DFT results

tetragonal Fr5HF4 (space group I4/m) | PET-MAD-S 1.6 (machine-learned potential) | cell volume (20 atoms) 604.2 Å³